Zr5Ir3N (space group #193); time-dependent LDA; main peak of electron energy loss by TDDFT: 21.3 eV
Tc3B4C (space group #187); time-dependent LDA; main peak of electron energy loss by TDDFT: 27.7 eV
RbAlCl4 (space group Fddd); time-dependent LDA; main peak of electron energy loss by TDDFT: 21.1 eV
MoTc3AlB4 (space group #25); time-dependent LDA; main peak of electron energy loss by TDDFT: 25.9 eV
AlSiCN (space group #160); time-dependent LDA; main peak of electron energy loss by TDDFT: 21.6 eV
La4NpS5 (space group I4/m); time-dependent LDA; main peak of electron energy loss by TDDFT: 26.9 eV
Ba2PaS6 (space group I-4m2); time-dependent LDA; main peak of electron energy loss by TDDFT: 23.2 eV
Li2Se (space group #136); time-dependent LDA; main peak of electron energy loss by TDDFT: 13.8 eV
RuRh2Be (space group #123); time-dependent r²SCAN; main peak of electron energy loss by TDDFT: 29.8 eV
Li2Al3O4N (space group R-3m); time-dependent r²SCAN; main peak of electron energy loss by TDDFT: 25.0 eV
Li2BaSiSe4 (space group #121); time-dependent LDA; main peak of electron energy loss by TDDFT: 17.7 eV
B2 RuAl (space group Pm-3m); time-dependent r²SCAN; main peak of electron energy loss by TDDFT: 23.7 eV
ThP2 (space group #62); time-dependent LDA; main peak of electron energy loss by TDDFT: 18.2 eV